Computed values

Formula  Symmetry  Method  Permittivity at 633 nm (ε1)  Permittivity at 633 nm (ε2)
B6Ni20Sn3  #225  r2SCAN  -3.1  16